First-principles data

| Formula | Space group | Theory | Result |
|---|---|---|---|
| Ag2NiGeO4 | #25 | DFT (PBEsol) | cell volume 93.50 Å³; number of formula units Z 1 |
| intermetallic MgIr2Sn2 | #59 | HSE12s | cell volume V (10 atoms) 185.1 Å³; volume per atom 18.51 Å³ |
| Y4C3 | I-43d | r2SCAN meta-GGA | cell volume (28 atoms) 488.9 Å³ |
| Cs2PdF3Cl | #38 | HSE06 hybrid DFT | volume of the unit cell 381.1 Å³; number of formula units Z 2; volume per atom 27.22 Å³ |